Computed values

r2SCAN gives the Fe7N2Sn (101) surface (P4/mmm) (Fe (out of Fe2N) termination above 2 Fe) a work function of 4.03 eV.
r2SCAN gives a (010)-cut slab of Mg2SiZn (slab thickness of about 8 Å, indexed in the ordered cell, Mg atoms nearest the surface replaced with Ca) a work function of 3.06 eV.
r2SCAN predicts that the FeGe4Sm2 (100) surface (Amm2) has a work function of 3.65 eV.
r²SCAN+rVV10 gives the GeNi3Te2 (0001) surface (P6_3/mmc) (spin-unpolarized) a work function of 4.41 eV.
r2SCAN gives the (101) surface of MgZr3N4 (I4/mmm) (ending in MgN over ZrN) a work function of 2.38 eV.
r2SCAN gives the Mg5Rh6Y (010) surface (Cmmm) (Mg2Rh2 termination above YMgRh2) a work function of 4.25 eV.
r2SCAN predicts that the CuPt2 (203) surface (Pnma) has a work function of 5.45 eV.
r2SCAN predicts that the (112) surface of TiCoSi (Pnma) has a work function of 4.38 eV.
r2SCAN predicts that the (01-18) surface of NbCr4C3 (R-3m) has a work function of 4.21 eV.
r2SCAN gives the BaPtSn2Zn (112) surface (P4/nmm) (Pt termination above Sn) a work function of 3.74 eV.
r2SCAN gives the (101) surface of Ta6Mo5Mn (Immm) (ending in MoMn over 2 Ta) a work function of 4.05 eV.
r2SCAN gives the Ir3Zr5 (0001) surface (P6_3/mcm) a work function of 3.48 eV.
r2SCAN predicts that the (001) surface of CaMg4Si3 (P4/mmm) (ending in half a plane of Ca over Si) has a work function of 3.61 eV.
r2SCAN gives the H5Li4Rh (001) surface (I4/m) a work function of 2.93 eV.
LDA gives the MgNSc2 (10-10) surface (P6_3/mmc) (film 11.1 angstroms in thickness) a work function of 3.11 eV.
r²SCAN+SOC predicts that the CuIrPdTi (110) surface (F-43m) (film 8.5 angstroms in thickness) (remark: doubtful: the cells may differ in a second way, such as a distortion that only some of them made, so their differences needn't come from the stated change) has a work function of 4.57 eV.
HSE06 gives the Fe4RhZr5 (110) surface (P4/mmm) (film 4.5 angstroms in thickness) a work function of 3.88 eV.
r2SCAN gives the Ag3P11 (20-1) surface (Cm) (2 P termination above Ag) a work function of 4.96 eV.
r²SCAN+SOC predicts that the Sc3SiTe2 (010) surface (C2/m) (film 18.0 angstroms in thickness) has a work function of 3.72 eV.
r2SCAN gives the IrMg4PdSi2 (10-10) surface (P-6m2) (2 Si termination above Mg2Ir) a work function of 4.49 eV.
r2SCAN gives the MgNbO6Pt (001) surface (P4_2nm) (MgO2 termination above NbO2) a work function of 6.23 eV.
r2SCAN predicts that the RuSi2Zr (112) surface (Cmcm) has a work function of 4.38 eV.